Simulation summary

compound & symmetry & method & Curie–Weiss temperature excluding 4f moments [K] \\
\hline
cubic Dy$_{2}$Ru$_{2}$O$_{7}$ & No. 227 & DFT (r2SCAN) & -449 \\
cubic Nd$_{2}$Ru$_{2}$O$_{7}$ & No. 227 & DFT (r2SCAN) & -501 \\